First-principles data

TcAu$_{2}$Br$_{6}$ in I4/m, no. 87 by r2SCAN+rVV10 → density 5.96 g/cm3, formation energy ΔE$_{cp}$ relative to the most competing phases 112 meV per atom, crystal binding energy relative to isolated atoms 2.83 eV per atom
LiAtCl6 in R-3 by LDA → TDDFT absorption depth at 30.4 nm 85.4 nm, TDDFT absorption depth at 58.4 nm 11.5 nm, TDDFT reflectance at 30.4 nm 0.38 %, TDDFT reflectance at 58.4 nm 8.7 %, optical penetration depth at 30.4 nm divided by that at 58.4 nm 7.4
rock-salt cesium fluoride in Fm$\bar{3}$m, no. 225 by PBEsol → m$_{h}$* (harmonic average over directions) 1.809 m₀, VRH shear modulus G 10.95 GPa, Hill Young's modulus E$_{H}$ 28.80 GPa, elastic stiffness constant C$_{11}$ 50.36 GPa, elastic stiffness constant C$_{12}$ 13.89 GPa [measured: shear modulus = 9.61 GPa (NaCl structure, polycrystal, 298 K, Voigt-Reuss-Hill average of single-crystal constants, from single-crystal elastic constants), Young's modulus = 25.41 GPa (NaCl structure, polycrystal, 298 K, Voigt-Reuss-Hill average of single-crystal constants, from single-crystal elastic constants), C11 = 44.06 GPa (NaCl structure, single crystal, 298 K, adiabatic, ultrasonic), C12 = 12.45 GPa (300 K)]
NbVC$_{2}$ in P$\bar{6}$m2, no. 187, neutral v$_{\mathrm{V}}$, 36-atom host supercell by r2SCAN → D(E) averaged from about 0.4 eV below to about 0.4 eV above E$_{F}$ 0.587 states/eV per atom